formula	space group	method	convex hull distance ΔE_hull [meV atom⁻¹]	crystal density [g/cm^3]
VCa₂NaF₈	#65	r2SCAN+U	51	2.93